Mn3Co13 (Cmm2) | MACE-MPA-0 (machine-learned potential) | arithmetic mean of the Voigt and Reuss shear moduli 80.29 GPa | Young's modulus (Voigt–Reuss–Hill average) 192.7 GPa | ν (Hill average) 0.200 | longitudinal sound velocity v<sub>l</sub> (polycrystalline) 4.924 km s⁻¹ | shear sound speed (polycrystalline) 3.016 km s⁻¹ | elastic-constant Debye temperature T<sub>D</sub> 446.4 K
tetragonal BeN<sub>4</sub>Pb<sub>2</sub>Zn (#82) | DFT (PBEsol) | arithmetic mean of the Voigt and Reuss shear moduli 65.33 GPa | Young's modulus (Voigt–Reuss–Hill average) 168.7 GPa | elastic stiffness c11 181.6 GPa | elastic stiffness c12 111.6 GPa | elastic stiffness c13 107.5 GPa | elastic stiffness c33 197.6 GPa
orthorhombic STi<sub>3</sub> (#63) | PET-MAD-S 1.6 (machine-learned potential) | arithmetic mean of the Voigt and Reuss shear moduli 65.32 GPa | Young's modulus (Voigt–Reuss–Hill average) 169.5 GPa | ν (Hill average) 0.297 | longitudinal sound velocity v<sub>l</sub> (polycrystalline) 6.841 km s⁻¹ | shear sound speed (polycrystalline) 3.674 km s⁻¹ | elastic-constant Debye temperature T<sub>D</sub> 494.5 K
BaScCuTe3 (P21/m) | PET-OMat-S (machine-learned potential) | arithmetic mean of the Voigt and Reuss shear moduli 19.25 GPa | Young's modulus (Voigt–Reuss–Hill average) 48.87 GPa | ν (Hill average) 0.270 | longitudinal sound velocity v<sub>l</sub> (polycrystalline) 3.305 km s⁻¹ | shear sound speed (polycrystalline) 1.856 km s⁻¹ | elastic-constant Debye temperature T<sub>D</sub> 195.4 K
In2TiF6 (P-3m1) | PET-MAD-S 1.6 (machine-learned potential) (remark: doubtful: the cell is unstable against strain in DFT) | arithmetic mean of the Voigt and Reuss shear moduli 11.66 GPa | Young's modulus (Voigt–Reuss–Hill average) 31.87 GPa | elastic stiffness c11 58.15 GPa | elastic stiffness c12 41.31 GPa | elastic stiffness c13 27.60 GPa | elastic stiffness c33 53.22 GPa
trigonal C<sub>2</sub>Ge<sub>2</sub>Mn<sub>3</sub>Mo (#156) | SevenNet-l3i5 (machine-learned potential) | arithmetic mean of the Voigt and Reuss shear moduli 44.63 GPa | Young's modulus (Voigt–Reuss–Hill average) 123.0 GPa | elastic stiffness c11 214.7 GPa | elastic stiffness c12 133.4 GPa | elastic stiffness c13 148.1 GPa | elastic stiffness c33 223.7 GPa
cubic Au<sub>6</sub>SnSr<sub>2</sub> (#225) | PET-MAD-S 1.6 (machine-learned potential) | arithmetic mean of the Voigt and Reuss shear moduli 10.34 GPa | Young's modulus (Voigt–Reuss–Hill average) 29.50 GPa | elastic stiffness c11 102.0 GPa | elastic stiffness c12 50.19 GPa | elastic stiffness c44 4.96 GPa | ν (Hill average) 0.427
PtNiGeSi (Pmm2) | SevenNet-0 (machine-learned potential) | arithmetic mean of the Voigt and Reuss shear moduli 36.07 GPa | Young's modulus (Voigt–Reuss–Hill average) 101.9 GPa | ν (Hill average) 0.412 | longitudinal sound velocity v<sub>l</sub> (polycrystalline) 4.786 km s⁻¹ | shear sound speed (polycrystalline) 1.848 km s⁻¹ | elastic-constant Debye temperature T<sub>D</sub> 259.3 K
orthorhombic AsLa<sub>2</sub>SbY (#26) | PET-MAD-S 1.6 (machine-learned potential) | arithmetic mean of the Voigt and Reuss shear moduli 34.42 GPa | Young's modulus (Voigt–Reuss–Hill average) 86.52 GPa | ν (Hill average) 0.257 | longitudinal sound velocity v<sub>l</sub> (polycrystalline) 4.075 km s⁻¹ | shear sound speed (polycrystalline) 2.332 km s⁻¹ | elastic-constant Debye temperature T<sub>D</sub> 249.5 K
monoclinic AsB<sub>4</sub>NP<sub>2</sub> (#6) | PET-MAD-S 1.6 (machine-learned potential) | arithmetic mean of the Voigt and Reuss shear moduli 98.89 GPa | Young's modulus (Voigt–Reuss–Hill average) 250.5 GPa | ν (Hill average) 0.267 | empirical Vickers hardness estimate 14.93 GPa | longitudinal sound velocity v<sub>l</sub> (polycrystalline) 9.053 km s⁻¹ | shear sound speed (polycrystalline) 5.108 km s⁻¹
SrB2ZrS3O3 (P1) | MACE-MPA-0 (machine-learned potential) | arithmetic mean of the Voigt and Reuss shear moduli 27.34 GPa | Young's modulus (Voigt–Reuss–Hill average) 72.14 GPa | ν (Hill average) 0.319 | longitudinal sound velocity v<sub>l</sub> (polycrystalline) 5.477 km s⁻¹ | shear sound speed (polycrystalline) 2.823 km s⁻¹ | elastic-constant Debye temperature T<sub>D</sub> 368.3 K
tetragonal MnPt<sub>9</sub>Sc<sub>2</sub> (#139), 67% unlike-species pairs, I4/mmm ordering | PET-OMat-S (machine-learned potential) (remark: not the ground state) | arithmetic mean of the Voigt and Reuss shear moduli 77.21 GPa | Young's modulus (Voigt–Reuss–Hill average) 200.0 GPa | maximum zone-centre phonon frequency ω<sub>max</sub> of the modelled cell 266.5 1/cm | energy difference ΔE with respect to the P4/mmm ordered configuration 11.82 meV per atom | ν (Hill average) 0.295 | longitudinal sound velocity v<sub>l</sub> (polycrystalline) 3.987 km s⁻¹
trigonal C<sub>5</sub>Si<sub>7</sub> (#157) | PET-OMAD-S (machine-learned potential) | arithmetic mean of the Voigt and Reuss shear moduli 149.0 GPa | Young's modulus (Voigt–Reuss–Hill average) 350.3 GPa | maximum zone-centre phonon frequency ω<sub>max</sub> of the modelled cell 815.8 1/cm | ΔE<sub>mix</sub> vs. P63/mmc Si and P63/mmc C -59.60 meV per atom | ν (Hill average) 0.175 | empirical Vickers hardness estimate 22.50 GPa
cubic Co<sub>4</sub>NbW (#216) | MACE-MPA-0 (machine-learned potential) | arithmetic mean of the Voigt and Reuss shear moduli 85.70 GPa | Young's modulus (Voigt–Reuss–Hill average) 229.6 GPa | elastic stiffness c11 345.2 GPa | elastic stiffness c12 185.7 GPa | elastic stiffness c44 89.88 GPa | ν (Hill average) 0.340
monoclinic Au<sub>2</sub>NaRb<sub>3</sub>Sb<sub>2</sub> (#6), in the unit cell of K<sub>3</sub>NaAu<sub>2</sub>Sb<sub>2</sub> | SevenNet-0 (machine-learned potential) | arithmetic mean of the Voigt and Reuss shear moduli 4.34 GPa | Young's modulus (Voigt–Reuss–Hill average) 12.24 GPa | ν (Hill average) 0.411 | longitudinal sound velocity v<sub>l</sub> (polycrystalline) 2.228 km s⁻¹ | shear sound speed (polycrystalline) 0.865 km s⁻¹ | elastic-constant Debye temperature T<sub>D</sub> 91.17 K
tetragonal Hf<sub>4</sub>InPd<sub>4</sub>Sb<sub>2</sub>Tl (#82) | PET-OMat-S+D3(BJ) (machine-learned potential) | arithmetic mean of the Voigt and Reuss shear moduli 58.54 GPa | Young's modulus (Voigt–Reuss–Hill average) 152.8 GPa | elastic stiffness c11 197.1 GPa | elastic stiffness c12 98.29 GPa | elastic stiffness c13 98.55 GPa | elastic stiffness c33 192.9 GPa
In3AlAs2Bi2 (P3m1) | DFT (PBEsol) | arithmetic mean of the Voigt and Reuss shear moduli 16.91 GPa | Young's modulus (Voigt–Reuss–Hill average) 45.05 GPa | elastic stiffness c11 65.93 GPa | elastic stiffness c12 34.05 GPa | elastic stiffness c13 29.47 GPa | elastic stiffness c33 85.68 GPa
BeInAlTeSe3 (P1) | r2SCAN meta-GGA | arithmetic mean of the Voigt and Reuss shear moduli 24.96 GPa | Young's modulus (Voigt–Reuss–Hill average) 62.89 GPa | maximum zone-centre phonon frequency ω<sub>max</sub> of the modelled cell 462.3 1/cm | excess enthalpy over a mechanical mixture of I-4 BeInAlSe<sub>4</sub> and I-4 BeInAlTe<sub>4</sub> 12.66 meV per atom | ν (Hill average) 0.260 | longitudinal sound velocity v<sub>l</sub> (polycrystalline) 4.044 km s⁻¹
trigonal GeSSe<sub>3</sub>Sn (#156) | rVV10 (remark: doubtful: it relaxed to a cell whose proportions differ from the given one's by over 8%) | arithmetic mean of the Voigt and Reuss shear moduli 12.18 GPa | Young's modulus (Voigt–Reuss–Hill average) 32.87 GPa | elastic stiffness c11 87.75 GPa | elastic stiffness c12 32.03 GPa | elastic stiffness c13 29.65 GPa
tetragonal AsCs<sub>2</sub>PSr<sub>2</sub> (#99) | PET-OMAD-S (machine-learned potential) | arithmetic mean of the Voigt and Reuss shear moduli 8.33 GPa | Young's modulus (Voigt–Reuss–Hill average) 21.83 GPa | elastic stiffness c11 36.76 GPa | elastic stiffness c12 6.42 GPa | elastic stiffness c13 13.24 GPa | elastic stiffness c33 34.00 GPa
orthorhombic BaOSe<sub>2</sub>Si (#19), in the unit cell of SrSiOSe<sub>2</sub> | SevenNet-0 (machine-learned potential) | arithmetic mean of the Voigt and Reuss shear moduli 11.60 GPa | Young's modulus (Voigt–Reuss–Hill average) 31.09 GPa | ν (Hill average) 0.340 | longitudinal sound velocity v<sub>l</sub> (polycrystalline) 3.227 km s⁻¹ | shear sound speed (polycrystalline) 1.588 km s⁻¹ | elastic-constant Debye temperature T<sub>D</sub> 182.8 K